Calculated properties

r²SCAN gives LaFeRuSi$_2$ (I-4m2, no. 119) a shear modulus of 55 GPa and a Young's modulus of 142 GPa.
r²SCAN+rVV10 predicts that Rb$_2$Tl$_8$S$_5$ (C2, no. 5) has a shear modulus of 11 GPa and a Young's modulus of 28 GPa.
r²SCAN predicts that Th$_2$ReOs$_3$ (P6$_3$/mmc, no. 194) has a shear modulus of 28 GPa and a Young's modulus of 81 GPa.
r²SCAN+rVV10 predicts that TlAgS$_2$ (Pna2$_1$, no. 33) has a shear modulus of 12 GPa and a Young's modulus of 33 GPa.